DFT results

PBEsol predicts that strontium diiodide (No. 189) has a unit cell volume (Z = 3) of 326.9 Å³.